Simulation summary

| Formula | Space group | Method | Remark | M_tot [μB per formula unit] |
|---|---|---|---|---|
| YZn3Co2 | Cmmm | r2SCAN+rVV10 | another spin order may be lower | 2.59 |
| Sr3Ga3Ge2SbO14 | P321 | r2SCAN | - | 0.00 |
| Tl2NiMnCl6 | P4/mmm | r2SCAN+U+rVV10 | - | 0.00 |
| Fe2MnGa | R-3m | r2SCAN | the magnetic order is undecided | 8.33 |
| ThCu2P2 | P-3m1 | r2SCAN | - | 0.00 |
| Li5Hg2Bi | P4/mmm | r2SCAN+rVV10 | - | 0.00 |
| CrIn31P32 | Cmm2 | r2SCAN+rVV10 | - | 3.00 |
| Hf3S4 | P63/m | r2SCAN | - | 0.00 |
| Hf2ZrFeIr2Al3 | Cm | r2SCAN | - | 0.00 |
| NaRuAs | P4/nmm | PBE | - | 0.00 |
| CaHfN2 | R-3m | r2SCAN | - | 0.00 |
| U2V | P6/mmm | r2SCAN | - | 0.00 |